Computed values

Ti5In2C3 in R-3m by r²SCAN → DOS at E_F 0.28 per eV per atom
C16H14O4S in P-1 by r2SCAN+rVV10 → atomic volume 10.0 Å3/atom
Ba2AgAuAs2 in P-6m2, neutral point defect V_Au, 24-atom supercell by HSE06 → DOS near E_F (about ±0.4 eV) 0.171 states/eV per atom
Li2CdSnTe3Se in Cm by r²SCAN (remark: doubtful) → average electron effective mass 0.26 m0